Q: What does r2SCAN meta-GGA give for Pt3Rh in I4/mmm, no. 139?
A: The unit cell volume (Z = 2) is 119.8 Å³.

Task: estimate the r2SCAN meta-GGA result for CuSr2O2Cl2 in I4/mmm, no. 139.
Answer: unit cell volume (14 atoms) 247.5 Å³ and volume per atom 17.68 Å³

Q: What does r2SCAN+rVV10 give for RhMn2H4Br in P-4m2, no. 115?
A: The unit cell volume (8 atoms) is 114.4 Å³.

Q: What does SCAN give for SrLa2SnO6 in R-3?
A: The unit-cell volume (hexagonal axes, 30 atoms) is 467.2 Å³.

Task: estimate the r2SCAN meta-GGA result for PrPd2As2 in I4/mmm.
Answer: volume of the conventional unit cell (10 atoms) 192.8 Å³

Task: estimate the DFT (PBEsol) result for Sn2PbK2Se4 in C2/m, no. 12.
Answer: unit-cell volume 544.0 Å³, number of atoms in the cell 18 and volume per atom 30.22 Å³

Task: estimate the r2SCAN meta-GGA result for CdZn4Se2Te3 in R3m.
Answer: unit cell volume (hexagonal axes) 823.0 Å³, number of atoms in the cell 30 and volume per atom 27.43 Å³

Q: What does HSE06 hybrid DFT give for AgSrO2 in C2/m, no. 12?
A: The unit-cell volume is 247.5 Å³ and the number of formula units Z is 4.

Task: estimate the r2SCAN+rVV10 result for CsCl-type PdCa in Pm-3m, no. 221.
Answer: volume of the unit cell 42.26 Å³ and number of atoms in the cell 2

Q: What does r2SCAN meta-GGA give for Sn15Pt16WMg32 in Fmm2, no. 42?
A: The unit-cell volume (256 atoms) is 4979 Å³.

Task: estimate the HSE06 hybrid DFT result for Cd3LiRbO4 in Cm, no. 8.
Answer: unit-cell volume (Z = 2) 280.7 Å³ and volume per atom 15.59 Å³

Q: What does r2SCAN+SOC give for Y3PtGa3Si2 in P-62m?
A: The unit cell volume is 173.3 Å³ and the number of atoms in the cell is 9.

Q: What does DFT (PBEsol) give for L12 Al3Sc?
A: The cell volume V is 67.56 Å³ and the number of atoms in the cell is 4.

Q: What does r2SCAN+rVV10 give for Nb2Ba2TeO10 in Pbca, no. 61?
A: The volume of the unit cell (60 atoms) is 890.4 Å³ and the volume per atom is 14.84 Å³.

Q: What does r2SCAN meta-GGA give for Cd5Ba3 in P6_3/mmc, no. 194?
A: The unit cell volume is 536.3 Å³ and the number of formula units Z is 2.

Q: What does r2SCAN+rVV10 give for SnS2 in Fd-3m?
A: The unit cell volume (Z = 16) is 1114 Å³ and the volume per atom is 23.20 Å³.

Q: What does r2SCAN meta-GGA give for Zn4Cu2Pt in I4/mmm, no. 139?
A: The conventional cell volume is 203.3 Å³ and the number of formula units Z is 2.

Q: What does DFT (PBE) give for Mg3Au in P6_3/mmc, no. 194?
A: The unit cell volume (Z = 2) is 155.0 Å³.

Task: estimate the r2SCAN meta-GGA result for ErRu2Sn in I4/mmm.
Answer: volume of the conventional unit cell 139.0 Å³, number of atoms in the cell 8 and volume per atom 17.38 Å³

Q: What does DFT (PBE) give for In4Al5Ni6 in R3, no. 146?
A: The cell volume V (hexagonal axes, 45 atoms) is 712.5 Å³ and the volume per atom is 15.83 Å³.

Task: estimate the HSE06 hybrid DFT result for ordered SrSiAs0.5P1.5 in C2, no. 5.
Answer: cell volume 376.1 Å³, number of atoms in the cell 16 and volume per atom 23.51 Å³

Q: What does mBEEF give for W2TiZrC3 in Cm, no. 8?
A: The unit-cell volume (Z = 2) is 168.0 Å³.

Q: What does CAM-B3LYP give for RhSr3C3P2N in Pm, no. 6?
A: The unit cell volume is 444.3 Å³, the number of formula units Z is 2 and the volume per atom is 22.22 Å³.

Task: estimate the optB88-vdW result for kyawthuite (BiSbO4).
Answer: unit cell volume 321.1 Å³ and number of atoms in the cell 24